DFT results

formula	symmetry	functional	result
Ta3W2Ir	#164	DFT-r2SCAN	unit-cell volume (6 atoms) 99.00 Å³
V6O13	C2/m	DFT-HSE06	unit-cell volume 432.1 Å³; number of formula units Z 2
W7Ge	#200	DFT-PBEsol	unit-cell volume (8 atoms) 125.0 Å³
V5OsSi2	#115	DFT-r2SCAN	unit-cell volume (Z = 1) 101.9 Å³
Al6N3P2As	#25	DFT-PBEsol	unit-cell volume 148.9 Å³; number of formula units Z 1
Cr3Mo5	#229	DFT-r2SCAN	unit-cell volume 226.0 Å³; number of atoms in the cell 16; volume per atom 14.13 Å³
HoMnGe	#62	DFT-r2SCAN	unit-cell volume (12 atoms) 234.0 Å³
ZnTaNbN4	Imma	DFT-r2SCAN	unit-cell volume 331.3 Å³; number of formula units Z 4; volume per atom 11.83 Å³
HfTiMnNi	#99	DFT-PBEsol	unit-cell volume 56.32 Å³; number of atoms in the cell 4
Mg5Al	P2/m	DFT-PBEsol	unit-cell volume 255.8 Å³; number of atoms in the cell 12
MnFe2CoNi2	P2/m	DFT-PBE	unit-cell volume 70.14 Å³; number of formula units Z 1
La4Cu3Si	#6	DFT-r2SCAN	unit-cell volume 200.5 Å³; number of atoms in the cell 8; volume per atom 25.06 Å³